DFT results

LDA run on Re1 S8 Ta1 W2 (P-6m2) finished: magnetic moment = 0.01 μB/formula unit
r2SCAN+rVV10 run on Mo5 P3 (P63/mcm) finished: magnetic moment = 0.00 μB/formula unit
r2SCAN+U run on Cu3 O4 Pd1 (Cmmm) (remark: the magnetic order is undecided) finished: magnetic moment = 0.00 μB/formula unit
GGA-PBEsol run on Al1 Fe1 Tl1 (I4mm) (remark: another spin order may be lower) finished: magnetic moment = 1.20 μB/formula unit
r2SCAN+U run on Co1 Cu2 O5 Si1 (C2/m) finished: magnetic moment = 0.00 μB/formula unit
r2SCAN+rVV10 run on In1 Pt1 (Pm-3m) finished: magnetic moment = 0.00 μB/formula unit
r2SCAN+rVV10 run on I1 Te1 Zr1 (Pmmn) finished: magnetic moment = 0.00 μB/formula unit
HSE run on Co2 O4 Rb1 (I-4) finished: magnetic moment = 1.00 μB/formula unit
r²SCAN run on In9 Ni4 Y11 (Cmmm) finished: magnetic moment = 0.00 μB/formula unit
r²SCAN run on SrTi2O5 (C2) finished: magnetic moment = 0.00 μB/formula unit
r²SCAN run on Co6InN3 (Cm) (remark: the magnetic order is undecided) finished: magnetic moment = 0.25 μB/formula unit
r²SCAN run on Bi1 Ga1 Pd2 Zr2 (I-42d) finished: magnetic moment = 0.00 μB/formula unit
r²SCAN run on Ga2 Gd4 Ni3 Ru3 (C2/m) finished: magnetic moment = 28.0 μB/formula unit
r2SCAN+U+rVV10 run on CoSnF4 (Pna21) finished: magnetic moment = 0.00 μB/formula unit
r²SCAN run on Ir7 Ni3 (C2/m) finished: magnetic moment = 4.87 μB/formula unit
r²SCAN run on La1 Zn2 (Imma) finished: magnetic moment = 0.00 μB/formula unit